Simulation summary

Within DFT-r2SCAN, iridium silicide (IrSi$_{2}$) in Fm-3m, cubic is found to have a heat of formation of -0.53 eV/atom.
SrCP2 in R-3m was studied in PET-OMat-S (machine-learned potential) (remark: without LO-TO splitting), where its maximum zone-center phonon frequency (no LO-TO splitting) equals 1249 cm⁻¹.
Within HSE06, on the structure from r2SCAN, of the electrons alone, at long wavelengths, sodium barium lutetium fluoride (NaBaLuF$_{6}$) in P312, trigonal is found to have a HSE06 refractive index of 1.401 and a birefringence Δn calculated with HSE06 of 0.001.
LuCl$_{3}$ (lutetium(III) chloride) in P6$_{3}$/mmc, hexagonal was studied in r2SCAN+D4, where its theoretical density equals 3.65 g/cm^3 and its formation energy with respect to competing phases equals 112 meV/atom. When LuCl3 (C2/m) is measured, the density is 4 g/cm³.
intermetallic Ta$_{3}$Ru$_{2}$W in P4/mmm, tetragonal was studied in MACE-MPA-0 (machine-learned potential), where its lowest zone-center optical phonon frequency (negative if imaginary) equals 62.39 cm⁻¹.
Within r2SCAN+D4, CuLiSbO$_{4}$ in P2/c, monoclinic is found to have a theoretical density of 5.44 g/cm^3.
Within vdW-DF-cx, Ag2CuNbSe4 in I222 is found to have a magnetic moment of 0.00 Bohr magnetons per atom.
Within DFT-r2SCAN, manganese cobalt germanide (Mn$_{2}$CoGe$_{2}$) in P-6m2, hexagonal is found to have a magnetic moment of 0.00 Bohr magnetons per atom.